Simulation summary

TiH2 (112)/PbS (100) interface
functional: r²SCAN+rVV10
shortest distance across: 2.46 Å

ScGaF6 (space group Fm-3m, #225)
functional: r2SCAN
remark: has imaginary modes; without LO-TO splitting
highest zone-center phonon frequency: 679 cm-1

Ca4P2Se (space group Fd-3m, #227)
functional: r²SCAN + spin-orbit coupling
undoped conductivity over relaxation time (900 K): 0.00069 ×10¹⁸ per Ω m s

PdPt7 (space group Fm-3m, #225)
functional: r2SCAN
theoretical band gap with spin-orbit coupling: 0.00 eV

C10H12BrNO3S (space group P21, #4)
functional: r²SCAN+rVV10
mean Bader charge (C): 0.13 e
mean Bader charge (H): 0.07 e
mean Bader charge (O): -1.30 e
mean Bader charge (N): -1.36 e
mean Bader charge (S): 3.17 e
mean Bader charge (Br): -0.04 e

Li2CeN2 (space group P-3m1, #164)
functional: r2SCAN
mean Bader charge (Li): 0.86 e
mean Bader charge (Ce): 1.96 e
mean Bader charge (N): -1.84 e

Sc4CoAl3 (space group P4/mmm, #123)
functional: r2SCAN
electrons per atom (filled shells, Sc 3d): 2.0
band centre from the Fermi level (filled shells, Sc 3d): -1.80 eV
electrons per atom (filled shells, Co 3d): 7.8
band centre from the Fermi level (filled shells, Co 3d): -2.15 eV
electrons per atom (filled shells, Al 3p): 2.4
band centre from the Fermi level (filled shells, Al 3p): -2.55 eV

SrLaMg2Rh (space group P4/mmm, #123)
functional: r2SCAN
interband ε2 (3 eV): 10
interband ε2 (5 eV): 4.6